{"formula": "Fe4ZnGaC2", "sg": "P-6m2", "xc": "r²SCAN", "ΔE_hull [meV atom⁻¹]": 191, "cohesion energy [eV per atom]": 4.65, "DOS at E_F [per eV per atom]": 0.16, "unenhanced Sommerfeld coefficient γ [mJ/(mol K²)]": 3.04, "ρ [g cm⁻³]": 7.56}
{"formula": "Cu3OF5", "sg": "P1", "xc": "r²SCAN", "ΔE_hull [meV atom⁻¹]": 74, "cohesion energy [eV per atom]": 3.64, "DOS at E_F [per eV per atom]": 0.10, "unenhanced Sommerfeld coefficient γ [mJ/(mol K²)]": 2.07, "ρ [g cm⁻³]": 5.08}